Calculated properties

Mg0.5Y0.5S (Fm-3m), random alloy by r²SCAN → enthalpy of mixing 78.4 meV per atom, regular-solution interaction parameter 0.627 eV per shared site, ρ_calc 3.75 g/cm3, departure of the cell volume from Vegard's law (positive if larger) 1.6 %